| Crystal | Space group | Method | Cell volume [Å³] | Number of atoms in the cell |
|---|---|---|---|---|
| monoclinic LuCmO3 | Cm | r2SCAN meta-GGA | 423.6 | 30 |